First-principles data

rev-vdW-DF2 run on PdPtSTe (space group R3m, rhombohedral) finished: cell volume (hexagonal axes, Z = 3) = 239.8 Å³
PET-MAD-S 1.6 (machine-learned potential) run on CsNa2CdF5 (cesium sodium cadmium fluoride) (space group Immm, orthorhombic) finished: volume of the unit cell (18 atoms) = 299.1 Å³
GFN1-xTB (tight binding) run on face-centered cubic platinum finished: cell volume = 69.30 Å³, number of atoms in the cell = 4, volume per atom = 17.33 Å³
PET-OMAD-S+D3(BJ) (machine-learned potential) run on Al4AsInP4 (space group I-4, tetragonal) finished: volume of the conventional unit cell = 424.6 Å³, number of formula units Z = 2
r²SCAN+rVV10 run on Cm4O3Br4 (space group Pmm2, orthorhombic) finished: volume of the conventional unit cell (11 atoms) = 244.5 Å³, volume per atom = 22.23 Å³
PBE run on Fe2Zr3Ta2O13 (space group Cm) finished: unit-cell volume (40 atoms) = 548.8 Å³
r²SCAN+rVV10 run on FNiSe5Si2 (space group C2/m, monoclinic) finished: unit cell volume (72 atoms) = 1652 Å³, volume per atom = 22.94 Å³
PBEsol run on intermetallic CeGa (space group Cmcm, orthorhombic) finished: cell volume = 192.6 Å³, number of atoms in the cell = 8, volume per atom = 24.07 Å³
r²SCAN+rVV10 run on SSeSn (space group P2/m, monoclinic) finished: conventional cell volume = 148.5 Å³, number of atoms in the cell = 6
r²SCAN+rVV10 run on intermetallic ThMn6Sn6 (space group P6/mmm, hexagonal) finished: unit-cell volume (Z = 1) = 257.4 Å³, volume per atom = 19.80 Å³
r²SCAN run on BCsK2O3 (space group Pmmn, orthorhombic) finished: cell volume (Z = 2) = 255.9 Å³
HSE06 run on intermetallic Zr4FeNi (space group P4/mmm, tetragonal) (remark: doubtful) finished: volume of the unit cell = 115.8 Å³, number of formula units Z = 1
r²SCAN run on Ac4N2S3 (space group C2/m, monoclinic) finished: volume of the conventional unit cell = 508.5 Å³, number of formula units Z = 2
PBE run on CsIrTe2 (cesium iridium telluride) (space group R-3m, rhombohedral) finished: conventional cell volume (hexagonal axes, Z = 3) = 378.2 Å³
MS2 run on rock-salt ytterbium telluride finished: conventional cell volume = 236.0 Å³, number of formula units Z = 4
BEEF-vdW run on In2HfN2 (indium hafnium nitride) (space group R-3m, rhombohedral) finished: conventional cell volume (hexagonal axes, Z = 3) = 278.2 Å³, volume per atom = 18.54 Å³
r²SCAN run on yttrium tantalate (YTaO4) (space group P-4m2, tetragonal) finished: volume of the unit cell = 68.56 Å³, number of formula units Z = 1
MACE-MPA-0 (machine-learned potential) run on Ti2SeS (space group P-3m1) finished: cell volume = 255.2 Å³, number of atoms in the cell = 16
PBE run on GeO8Zr3 (space group Amm2, orthorhombic) finished: volume of the unit cell (Z = 2) = 273.3 Å³
PBEsol run on ordered Cd0.4Hg0.6S0.4Te0.6 (space group Cm, monoclinic) finished: conventional cell volume = 607.8 Å³, number of atoms in the cell = 20
r²SCAN+rVV10 run on beta-PtBr2 (space group R-3) finished: volume of the unit cell (hexagonal axes, 54 atoms) = 1456 Å³, volume per atom = 26.97 Å³
HSE06 run on GaSc2In3N6 (gallium scandium indium nitride) (space group P3m1, trigonal) finished: cell volume V = 139.2 Å³, number of formula units Z = 1
rev-vdW-DF2 run on Hf2WPd (space group P4/mmm) finished: conventional cell volume = 72.41 Å³, number of atoms in the cell = 4
r²SCAN+U run on NiFeO3 (nickel iron oxide) (space group P-1, triclinic) finished: unit cell volume = 96.90 Å³, number of atoms in the cell = 10
PBEsol run on intermetallic Ta4RhCu (space group Cmmm, orthorhombic) finished: conventional cell volume (Z = 2) = 194.3 Å³, volume per atom = 16.19 Å³
PW91 run on B2 nickel monoaluminide (space group Pm-3m, cubic) finished: cell volume = 24.20 Å³, number of formula units Z = 1
r²SCAN+rVV10 run on CsHS2V2 (space group Cmcm, orthorhombic) finished: unit cell volume (24 atoms) = 627.1 Å³
PET-OMat-S+D3(BJ) (machine-learned potential) run on indium monotelluride (InTe) (space group P63/mmc, hexagonal) finished: unit cell volume (8 atoms) = 283.7 Å³, volume per atom = 35.46 Å³
r²SCAN run on CdMgZnTe3 (cadmium magnesium zinc telluride) (space group Cc, monoclinic) finished: volume of the unit cell = 777.9 Å³, number of atoms in the cell = 24, volume per atom = 32.41 Å³
MACE-MPA-0 (machine-learned potential) run on intermetallic MnNi5Al2 (space group I4/mmm, tetragonal) finished: unit cell volume = 189.0 Å³, number of atoms in the cell = 16
r²SCAN run on Hf5Zn (space group P-62m) finished: cell volume V = 125.7 Å³, number of formula units Z = 1
r²SCAN run on CdRh2S4 (space group Fd-3m) finished: unit-cell volume (Z = 8) = 1062 Å³, volume per atom = 18.96 Å³